| compound | symmetry | method | remark | result |
|---|---|---|---|---|
| hexagonal cadmium selenide (11$\bar{2}$0) covered by Ti$_{3}$Ge(110) | - | r²SCAN+rVV10 with HSE06 band edges | this method failed a lab check: a barrier's change between two metals on one substrate | φ$_{Bn}$ -0.23 eV; φ$_{Bp}$ 1.69 eV |
| AgCuPu$_{2}$O$_{8}$ | No. 2 | r²SCAN | - | distance to the convex hull 97 meV atom⁻¹; atomisation energy per atom 4.87 eV atom⁻¹; calculated density 8.45 g cm⁻³; energy of formation including the spin-orbit interaction -1.940 eV atom⁻¹ |